{"compound": "SnZrO4", "space_group": "Pc", "method": "r²SCAN", "maximum directional lattice thermal conductivity at room temperature from the Boltzmann transport equation with r2SCAN [W/mK]": 8.94}
{"compound": "RuBa2O5", "space_group": "I4mm", "method": "r²SCAN", "maximum directional lattice thermal conductivity at room temperature from the Boltzmann transport equation with r2SCAN [W/mK]": 2.17}
{"compound": "In4SnS4", "space_group": "Pa-3", "method": "r²SCAN", "maximum directional lattice thermal conductivity at room temperature from the Boltzmann transport equation with r2SCAN [W/mK]": 4.37}
{"compound": "chalcopyrite zinc tin antimonide", "method": "r2SCAN+rVV10", "maximum directional lattice thermal conductivity at room temperature from the Boltzmann transport equation with r2SCAN [W/mK]": 12.60, "increase in lattice thermal conductivity on isotopic purification at room temperature (dispersion-corrected r2SCAN) [%]": 2.19}